Computed values

Calculations on NbFe4In (space group F-43m) with DFT (r2SCAN) yield a total magnetic moment per formula unit of 8.07 μB.

Calculations on InTbS2 (space group C2/m) with DFT (PBEsol) (remark: another spin order may be lower) yield a total magnetic moment per formula unit of 5.99 μB.

Calculations on SrZnAl2S5 (space group P212121) with DFT (r2SCAN) yield a total magnetic moment per formula unit of 0.00 μB.

With r2SCAN+rVV10, we obtain for Cs4ICl3 (space group P4/mmm) a total magnetic moment per formula unit of 0.00 μB.

With DFT (r2SCAN), we obtain for SnCe3 (space group Pm-3m) a total magnetic moment per formula unit of 3.83 μB.

With DFT (r2SCAN), we obtain for Zn18ScLa17Si18 (space group P-62m) (remark: the magnetic order is undecided) a total magnetic moment per formula unit of 2.31 μB.

With DFT (r2SCAN), we obtain for AlIr4Fe2Mg (space group P4/mmm) a total magnetic moment per formula unit of 9.02 μB.

With DFT (PBE), we obtain for silver(I) selenide (space group I4132) a total magnetic moment per formula unit of 0.00 μB.

Calculations on La7YGa8O24 (space group R32) with hybrid DFT (HSE06) yield a total magnetic moment per formula unit of 0.00 μB.

Calculations on PaSc2Tl2Se6 (space group C2/m) with r2SCAN+rVV10 yield a total magnetic moment per formula unit of 0.00 μB.

With vdW-DF-cx, we obtain for VSn2TaSe8 (space group P2/m) (remark: another spin order may be lower) a total magnetic moment per formula unit of 0.97 μB.

With DFT (r2SCAN), we obtain for Cs2TiI6 (space group Fm-3m) a total magnetic moment per formula unit of 0.00 μB.

With DFT (r2SCAN), we obtain for Sr3Fe4O8Cl2 (space group C2/m) a total magnetic moment per formula unit of 0.00 μB.

Calculations on CuNi2Co (space group P4/mmm) with SCAN yield a total magnetic moment per formula unit of 3.07 μB.

With DFT (r2SCAN), we obtain for Fe3Ge2 (space group P-6m2) a total magnetic moment per formula unit of 6.53 μB.

Calculations on Cu3RhMg2 (space group R-3m) with r2SCAN+rVV10 yield a total magnetic moment per formula unit of 0.00 μB.

With optB88-vdW, we obtain for iron(III) selenite (space group P63/m) (remark: in its own antiferromagnetic order) a total magnetic moment per formula unit of 0.00 μB.

Calculations on Fe4VHf3 (space group P4/mmm) with PBEsol+SOC yield a total magnetic moment per formula unit of 0.99 μB.

Calculations on Sn2Co4Ru3 (space group P-3m1) with optB86b-vdW (remark: not the ground state) yield a total magnetic moment per formula unit of 2.77 μB.

Calculations on H4MnO2BrCl (space group Cm) with DFT (r2SCAN) (remark: another spin order may be lower) yield a total magnetic moment per formula unit of 5.00 μB.

With r2SCAN+rVV10, we obtain for tungsten(IV) oxide (space group P-6m2) a total magnetic moment per formula unit of 0.00 μB.

Calculations on Rh4Co4W (space group Cm) with r2SCAN+rVV10 (remark: another spin order may be lower) yield a total magnetic moment per formula unit of 8.96 μB.

With r2SCAN+U+rVV10, we obtain for CrRb2BrCl3 (space group Aea2) a total magnetic moment per formula unit of 4.00 μB.

With DFT (r2SCAN), we obtain for CoVSi (space group Pnma) a total magnetic moment per formula unit of 0.00 μB.